First-principles data

CuTlO [I4/m, No. 87] / phonons at Γ and the response to a field (r2SCAN+U) / static permittivity, as AMSET was given it: 11.5 / polar phonon's effective energy: 20 meV